DFT results

LiLa2Fe2Po2O12 (P3) | r²SCAN+U | unit cell volume: 262.2 Å³ | number of atoms in the cell: 19
orthorhombic PbSSeSn (Amm2) | r²SCAN+rVV10 | cell volume: 210.3 Å³ | number of atoms in the cell: 8 | volume per atom: 26.29 Å³
K2NiF4-type barium orthostannate | rigid-ion Morse (force field) | volume of the unit cell (14 atoms): 229.1 Å³ | volume per atom: 16.36 Å³
δ-yttrium sulfide | r2SCAN | volume of the unit cell (30 atoms): 717.9 Å³ | volume per atom: 23.93 Å³
Cs3Bi (Fm-3m) | r²SCAN+rVV10 | cell volume: 783.4 Å³ | number of formula units Z: 4
trigonal SSe5SiSn2 (P3m1) | rVV10 | cell volume (9 atoms): 223.4 Å³
tetragonal Co2IrSi3 (P4/mmm) | r2SCAN | unit-cell volume: 67.70 Å³ | number of atoms in the cell: 6 | volume per atom: 11.28 Å³
tetragonal Ru4Sn6Y (I-42m) | PET-OMat-S (machine-learned potential) | cell volume V: 473.4 Å³ | number of atoms in the cell: 22 | volume per atom: 21.52 Å³